Simulation summary

We ran DFT-r2SCAN on O3 P1 Tl1 [P2<sub>1</sub>/c] and found that its entropy of lattice vibrations at 50 K is 32.5 J/(mol K), its entropy of lattice vibrations at 100 K is 62.5 J/(mol K), its entropy of lattice vibrations at 200 K is 105.0 J/(mol K), its entropy of lattice vibrations at 298 K is 136.5 J/(mol K), its entropy of lattice vibrations at 600 K is 205.5 J/(mol K) and its entropy of lattice vibrations at 1000 K is 264.0 J/(mol K).
When B1 Ba1 Na1 O3 [C2/m] is calculated with r2SCAN+rVV10, harmonic, the first phonon band gap edge ratio from r2SCAN (upper/lower, 1 when there is no gap) is 1.64, the r2SCAN-calculated energy of zero-point motion is 78.0 meV per atom and the DFT (r2SCAN) vibrational entropy at T = 298 K is 130.8 J/(mol K).
We ran PET-OMAD-S (machine-learned potential) on Al1 Ga1 O3 [R-3] and found that its lowest zone-center optical phonon frequency (negative if imaginary) is 176.5 1/cm, its mean linear expansion coefficient α at 300 K is 7.070 ppm/K, its linear thermal expansion coefficient perpendicular to the c axis at 300 K is 4.753 ppm/K, its linear thermal expansion coefficient parallel to the c axis at 300 K is 11.70 ppm/K, its Gruneisen gamma at 300 K is 1.488 and its molar heat capacity at constant pressure and 300 K is 88.60 J/(mol K).
We ran r2SCAN+rVV10 on La3 Mg1 O1 [Imm2] and found that its E_above_hull is 105 meV per atom, its cohesive energy per atom is 4.70 eV/atom, its electronic DOS g(E<sub>F</sub>) is 0.96 per eV per atom, its unenhanced Sommerfeld coefficient γ is 11.35 mJ/(mol K²) and its density is 5.28 g/cm³.